Simulation summary

| Compound | Symmetry | System | Theory | Remark | Result |
|---|---|---|---|---|---|
| SrRuF6 | P-1, #2 | - | r²SCAN | - | mean Bader charge (Sr) 1.78 e; mean Bader charge (Ru) 2.21 e; mean Bader charge (F) -0.66 e |
| La2RhIr | Amm2, #38 | - | r²SCAN | - | unscreened plasma energy of free electrons 2.47 eV; least unscreened plasma energy over polarisations 1.94 eV; lowest plasmon 10.77 eV; sunlight absorbed by an opaque piece 41 %; daylight through a 10 nm film 16 %; width of hyperbolic range 0.00 eV |
| KF (100) (Fm-3m)/GeF2 (100) (P2_12_12_1) junction | - | - | r2SCAN+rVV10 | - | work of separation 0.205 J/m²; shortest distance across 1.99 Å; interface dipole -1.31 eV |
| Ba2ScNpO6 | Fm-3m, #225 | - | r2SCAN+U | - | sizes of spin moments (with spin-orbit coupling, Np) 1.69 μB |
| La4FeRu3As4O4 | P-42m | - | r²SCAN | - | formation energy -2.04 eV per atom |
| PdAuTeO6 | C2/c, #15 | at 600 K | r²SCAN | - | frequency below which heat is carried in 100 nm grains (50%) 72 cm-1; frequency below which heat is carried in 100 nm grains (90%) 183 cm-1 |
| Sc4MgRh2Cu | R-3m, #166 | - | r²SCAN | - | bulk modulus 104 GPa |
| cubic CsPbF3 | Pm-3m | holes | r2SCAN+SOC | - | highest power factor over relaxation time (300 K) 2.3 ×10¹⁰ W/(m K² s); highest power factor over relaxation time (600 K) 6.5 ×10¹⁰ W/(m K² s); highest power factor over relaxation time (900 K) 12 ×10¹⁰ W/(m K² s) |
| Cd4Ta2O9 | P-3c1, #165 | - | HSE06 | - | theoretical least direct gap 3.94 eV; theoretical band gap with spin-orbit coupling 3.88 eV; density 8.11 g/cm³; energy above competing phases -2 meV/atom |
| MgAg5 | R32, #155 | - | r²SCAN | - | bulk modulus 93 GPa |
| Mo3Rh2Pt | P3m1 | - | MS2 | - | volume 14.8 Å³ per atom |
| ScVTe2O8 | P2_1/c, #14 | - | r2SCAN+rVV10 | - | formation energy -2.16 eV per atom |
| Li2HgSiSSe3 | Cm, #8 | - | PET-MAD-S 1.6 (machine-learned potential) | - | lowest optical phonon at the zone centre (negative if imaginary) 44.35 cm⁻¹ |
| Cs2LiInCl6 | Fm-3m, #225 | - | r2SCANh | - | theoretical smallest direct gap 4.345 eV |
| 2,5-dithiobiurea (C2H6N4S2) | C2/c, #15 | - | r2SCAN+rVV10 | - | electrons per atom (filled shells, S 3p) 4.4; band centre from the valence band top (filled shells, S 3p) -1.29 eV |
| EuAl2GaSi | I4mm, #107 | - | PBEsol | - | elastic constant C13 54.33 GPa; elastic constant C33 125.5 GPa; elastic constant C44 26.24 GPa; largest spin moment on one atom 6.743 μB; Poisson's ratio (Hill average) 0.325; longitudinal speed of sound in a polycrystal 4.564 km/s |
| LuCu2Si2(100) | I4/mmm, #139 | 7.7 Å film | r²SCAN | - | work function 4.33 eV |
| Im-3m Ta(110) on F-43m YPtSb(110) | - | - | r2SCAN+rVV10 | this method failed a lab check: work of separation | work of separation 3.39 J/m² |
| Sc6Pd5Sn | Cmmm, #65 | - | r²SCAN | - | formation energy -0.85 eV per atom |
| MgCdZnS3 | P1, #1 | - | PBEsol | - | transverse speed of sound in a polycrystal 2.421 km/s; elastic Debye temperature 289.1 K |
| Ag3Cu2F7 | I4/mmm, #139 | - | r2SCAN+U | - | largest spin moment within a sphere 0.79 μB |
| C10H8CoN2O6V2 | P-1, #2 | - | r2SCAN+rVV10 | - | Curie Weiss temperature -34 K |
| CrSnSe3 | R-3, #148 | - | r2SCAN+rVV10 shifted to the HSE06 gap | - | theoretical onset above band gap 0.55 eV; onset of direct absorption at 10 per μm 1.78 eV; direct absorption at 589 nm 21 per μm; efficiency of an ideal solar cell 0.5 μm thick by direct absorption 16.8 % |
| NbCoGe | F-43m | - | r²SCAN | - | largest shear thickness coupling k2 1.0 %; largest clamped film e31f 0.61 C/m²; largest harvesting figure 1.3 GPa |